Calculated properties

Within r²SCAN+rVV10, ZrSi$_4$C$_3$Ge$_2$ [Imm2] is found to have a volume of the unit cell of 293.2 Å³ and a number of atoms in the cell of 20.
Within rev-vdW-DF2, cubic potassium hexabromostannate [Fm-3m] is found to have a volume of the unit cell of 1172 Å³, a number of atoms in the cell of 36 and a volume per atom of 32.55 Å³.
Within r2SCAN, Ni$_4$PtMn$_3$ [Cmmm] is found to have a volume of the unit cell (16 atoms) of 198.8 Å³.
Within PBE+D3(BJ), MoSSe [P-3m1] is found to have a volume of the unit cell of 221.6 Å³ and a number of atoms in the cell of 12.
TaWGeSi$_3$ [Amm2] was studied in r2SCAN, where its volume of the unit cell (Z = 2) equals 172.0 Å³.
Within r2SCAN, SnCuTh [P-6m2] is found to have a volume of the unit cell of 142.9 Å³ and a number of formula units Z of 2.
Within r2SCAN, Nowotny–Juza lithium zinc arsenide is found to have a volume of the unit cell (Z = 4) of 206.0 Å³ and a volume per atom of 17.17 Å³.
LaBa$_3$ [Cmmm] was studied in HISS, where its volume of the unit cell equals 462.1 Å³, its number of formula units Z equals 2 and its volume per atom equals 57.77 Å³.
Within r2SCAN, NiV$_2$ [P4/nmm] is found to have a volume of the unit cell of 73.44 Å³, a number of formula units Z of 2 and a volume per atom of 12.24 Å³.
Mg$_{10}$C$_9$N$_{18}$BrCl [P3m1] was studied in r²SCAN+rVV10, where its volume of the unit cell equals 457.5 Å³ and its number of formula units Z equals 1.
Within r2SCAN, chalcopyrite silver indium telluride is found to have a volume of the unit cell of 545.6 Å³ and a number of formula units Z of 4.
Sn$_2$AgLa$_2$ [C2/m] was studied in r2SCAN, where its volume of the unit cell (20 atoms) equals 574.2 Å³ and its volume per atom equals 28.71 Å³.
CuAl2-type NiTa$_2$ [I4/mcm] was studied in SevenNet-l3i5 (machine-learned potential), where its volume of the unit cell equals 188.9 Å³ and its number of formula units Z equals 4.
Within r2SCAN, Ti$_2$Sr$_2$O$_5$ [Imma] is found to have a volume of the unit cell of 485.6 Å³ and a number of formula units Z of 4.
Within PBE+U, AgCr2Ga3O8 [Pmna] is found to have a volume of the unit cell (Z = 2) of 317.2 Å³.
Within PBEsol, TiCO$_4$ [Cmmm] is found to have a volume of the unit cell of 97.36 Å³ and a number of atoms in the cell of 12.
Within PBE, cubic aluminum arsenide is found to have a volume of the unit cell of 188.4 Å³ and a number of atoms in the cell of 8.
CsPaPt2Sb2 [P-3m1] was studied in r²SCAN+rVV10, where its volume of the unit cell (Z = 1) equals 172.0 Å³.
MoWO$_6$ [Imma] was studied in r2SCAN, where its volume of the unit cell equals 450.6 Å³, its number of atoms in the cell equals 32 and its volume per atom equals 14.08 Å³.
In$_4$YCaO$_8$ [R3m] was studied in r2SCAN, where its volume of the unit cell (hexagonal axes, Z = 3) equals 614.5 Å³.
MgY$_3$LiAs$_4$ [P2/m] was studied in r²SCAN+rVV10, where its volume of the unit cell equals 408.8 Å³, its number of formula units Z equals 2 and its volume per atom equals 22.71 Å³.
InLuRb$_2$Br$_6$ [P2$_1$] was studied in r²SCAN+rVV10, where its volume of the unit cell (Z = 2) equals 711.8 Å³ and its volume per atom equals 35.59 Å³.
Within HSE06, tetragonal double perovskite GaSr$_2$SbO$_6$ is found to have a volume of the unit cell of 243.0 Å³ and a number of formula units Z of 2.
KSbSe2 [P2/c] was studied in PBE, where its volume of the unit cell (16 atoms) equals 553.1 Å³ and its volume per atom equals 34.57 Å³.